DFT results

We ran r2SCAN on the (B_Si–Be_Si) defect complex in 4H-carborundum and found that its transition level above valence band (0/-1) is 0.09 eV, its transition level above valence band (-1/-2) is 0.85 eV and its transition level above valence band (-2/-3) is 1.68 eV. We ran DD-RSH-CAM on interstitial H in MgTa2O6 (Pbcn) and found that its transition level above valence band (+1/0) is 5.67 eV, its transition level below conduction band (+1/0) is 1.47 eV, its transition level above valence band (0/-1) is 5.93 eV and its transition level below conduction band (0/-1) is 1.21 eV. We ran r2SCAN on the (S_P–Vac_Ga) defect complex in cubic gallium(III) phosphide and found that its transition level above valence band (0/-1) is 0.37 eV and its transition level above valence band (-1/-2) is 0.63 eV. When interstitial H in Mg4Nb2O9 (P-3c1) is calculated with r²SCAN with HSE06 band edges, the transition level above valence band (+1/-1) is 3.82 eV and the transition level below conduction band (+1/-1) is 1.46 eV. When an In_Zn center in Cs3ZnH5 (I4/mcm) is calculated with r²SCAN with HSE06 band edges (remark: further charges may be stable), the transition level above valence band (+1/-1) is 2.67 eV and the transition level below conduction band (+1/-1) is 1.04 eV. We ran HSE06 on a Sn_In center in SrLaInO4 (Pca21) and found that its transition level above valence band (+1/-1) is 3.79 eV and its transition level below conduction band (+1/-1) is 0.51 eV. When Ni on Sn's site in SrSnO3 (Cmcm) is calculated with r²SCAN with HSE06 band edges (remark: further charges may be stable), the transition level above valence band (+1/0) is 1.00 eV, the transition level below conduction band (+1/0) is 3.12 eV, the transition level above valence band (0/-1) is 2.17 eV, the transition level below conduction band (0/-1) is 1.96 eV, the transition level above valence band (-1/-2) is 2.66 eV and the transition level below conduction band (-1/-2) is 1.47 eV. When a N_O center in pseudowollastonite-type barium metagermanate (C2/c) (at (0.11, 0.31, 0.75), Wyckoff 8f) is calculated with r²SCAN with HSE06 band edges (remark: further charges may be stable), the transition level above valence band (+2/0) is 0.51 eV, the transition level below conduction band (+2/0) is 4.91 eV, the transition level above valence band (0/-1) is 2.36 eV and the transition level below conduction band (0/-1) is 3.06 eV. We ran HSE06 on a Ho_Ca center in barium calcium carbonate (BaCa(CO3)2) (P321) (remark: 4f levels left out) and found that its transition level above valence band (+1/-1) is 4.17 eV and its transition level below conduction band (+1/-1) is 1.93 eV. We ran HSE06 on the (H_i–H_i) defect complex in rutile germanium oxide (P42/mnm) (remark: at or just beyond a band edge in HSE06) and found that its transition level above valence band (+2/0) is 4.03 eV and its transition level below conduction band (+2/0) is -0.29 eV. When Te vacancy in Sr3Te2S (I4/mmm) is calculated with HSE06 (remark: further charges may be stable), the transition level above valence band (+2/+1) is 1.06 eV, the transition level below conduction band (+2/+1) is 1.45 eV, the transition level above valence band (+1/0) is 2.05 eV and the transition level below conduction band (+1/0) is 0.46 eV. We ran r²SCAN with HSE06 band edges on O vacancy in HfW2O8 (P213) (site 4a at 0.48 0.48 0.48) (remark: further charges may be stable) and found that its transition level above valence band (+2/+1) is 3.24 eV and its transition level below conduction band (+2/+1) is 2.20 eV. When F vacancy in CaInF5 (C2/c) (site 8f at 0.24 0.03 0.63) is calculated with r²SCAN with HSE06 band edges (remark: further charges may be stable), the transition level above valence band (+1/0) is 5.53 eV, the transition level below conduction band (+1/0) is 1.84 eV, the transition level above valence band (0/-1) is 5.78 eV and the transition level below conduction band (0/-1) is 1.59 eV. We ran r²SCAN with HSE06 band edges on a Li_Sr center in SrSi7P10 (P1) and found that its transition level above valence band (+1/0) is 0.23 eV, its transition level below conduction band (+1/0) is 1.13 eV, its transition level above valence band (0/-1) is 0.48 eV and its transition level below conduction band (0/-1) is 0.88 eV. We ran r²SCAN with HSE06 band edges on a W_i center in diamond-cubic germanium (Fd-3m) and found that its transition level above valence band (+1/0) is 0.36 eV and its transition level below conduction band (+1/0) is 0.40 eV. We ran HSE06 on a Cr_Cu center in CuBSe2 (Pna21) and found that its transition level above valence band (+1/0) is 0.55 eV and its transition level below conduction band (+1/0) is 2.06 eV. We ran HSE06 on C on Si's site next to a vacancy of Si in α-quartz SiO2 (P3221) (remark: C_Si–v_Si(-2) has rearranged away from the named sites; the host may rearrange around C_Si–v_Si(-2); C_Si–v_Si(-2) may not be converged; C_Si–v_Si(-3) may not be converged; C_Si–v_Si can rearrange into a lower defect) and found that its transition level above valence band (-2/-3) is 5.57 eV and its transition level below conduction band (-2/-3) is 2.22 eV. We ran r²SCAN+rVV10 with HSE06 band edges on a Sn_In center in AgIn2AsS2 (I-4m2) and found that its transition level above valence band (+1/0) is 0.79 eV and its transition level below conduction band (+1/0) is 0.01 eV. When a Mg_i center in MgZn3O4 (Cm) is calculated with r²SCAN with HSE06 band edges (remark: further charges may be stable), the transition level above valence band (+2/+1) is 2.85 eV, the transition level below conduction band (+2/+1) is 0.22 eV, the transition level above valence band (+1/0) is 3.02 eV and the transition level below conduction band (+1/0) is 0.05 eV. When a Vac_In center in In2SnO5 (Cmcm) is calculated with r²SCAN with HSE06 band edges (remark: further charges may be stable), the transition level above valence band (-2/-3) is 2.51 eV and the transition level below conduction band (-2/-3) is 0.41 eV. We ran HSE06 on a Nd_Zn center in Zn3Te2Se (Cc) (Wyckoff position 4a (0, 0.08, 0)) (remark: 4f levels left out) and found that its transition level above valence band (+1/0) is 2.21 eV and its transition level below conduction band (+1/0) is 0.02 eV. When a Ba_Rb center in RbCu2VS4 (Ama2) is calculated with HSE06 (remark: further charges may be stable), the transition level above valence band (+1/0) is 1.18 eV and the transition level below conduction band (+1/0) is 0.97 eV. When Sc on Mg's site next to a vacancy of O in MgO (Fm-3m) is calculated with HSE06, the transition level above valence band (+3/+2) is 1.91 eV, the transition level below conduction band (+3/+2) is 4.63 eV, the transition level above valence band (+2/+1) is 3.16 eV, the transition level below conduction band (+2/+1) is 3.38 eV, the transition level above valence band (+1/0) is 5.72 eV and the transition level below conduction band (+1/0) is 0.83 eV. When interstitial H in Mg3BiN (Pm-3m) is calculated with HSE06, the transition level above valence band (+1/0) is 1.26 eV and the transition level below conduction band (+1/0) is 0.00 eV.